First-principles data

[DFT (r2SCAN)] Cu4Au3Zn4 (Immm): elastic constant (C44) = 73.9 GPa, elastic constant (C55) = 53.0 GPa, elastic constant (C66) = 74.3 GPa
[DFT (r2SCAN)] CuRuO(AsO4) (P-1): elastic constant (C44) = 69.8 GPa, elastic constant (C55) = 63.9 GPa, elastic constant (C66) = 51.5 GPa, elastic constant (C14) = 11.8 GPa, elastic constant (C15) = 32.7 GPa, elastic constant (C16) = -26.5 GPa
[DFT (r2SCAN)] Tb4RhCd (F-43m): elastic constant (C11) = 101 GPa, elastic constant (C12) = 43.4 GPa, elastic constant (C44) = 29.3 GPa
[r2SCAN+U+rVV10] Mn5VO12 (C2/m): elastic constant (C44) = 13.0 GPa, elastic constant (C55) = 12.0 GPa, elastic constant (C66) = 147 GPa, elastic constant (C15) = -5.5 GPa, elastic constant (C25) = 5.6 GPa, elastic constant (C35) = 0.1 GPa